First-principles data

## Ti2Nb2C3N [I4/mmm]
GGA-PBEsol results
cell volume V (Z = 2): 165.5 Å³